Simulation summary

| Formula | Space group | System | Theory | Result |
|---|---|---|---|---|
| AsTe2 | C2/m | +4.5% shear strain between [001] and [010] | HSE | computed E_gap 0.00 eV |
| Ba4TbSbO8 | Cmmm, #65 | - | r²SCAN shifted to the HSE06 gap | long-wavelength refractive index 1.91; electronic dielectric constant 3.66; n(589 nm) 1.95; long-wavelength birefringence 0.036; birefringence at a wavelength of 589 nm 0.038; Abbe number 41 |